monoclinic MoCa3O6 in P21/c, No. 14 by r2SCAN with independent particles and G0W0's gap -> V_d 22.2, polarization-dependent absorption edge shift 0.06 eV, independent-particle electronic dielectric constant 4.32, theoretical maximum solar cell efficiency for a film 500 nm thick 0.0 %, optical absorption coefficient α at 589 nm 0.00 per μm
orthorhombic HgSO4 in Cmcm, No. 63 by r2SCAN with independent particles and G0W0's gap -> V_d 47.4, polarization-dependent absorption edge shift 0.33 eV, independent-particle electronic dielectric constant 2.93, theoretical maximum solar cell efficiency for a film 500 nm thick 0.0 %, optical absorption coefficient α at 589 nm 0.00 per μm